First-principles data

Compound & Case & Method & Computed smallest direct gap [eV] \\
\hline
BiSbSe₂Te & ultrathin sheet, bilayer, 180° twist, Se on top of Se & r2SCAN+D3(BJ) & 1.177 \\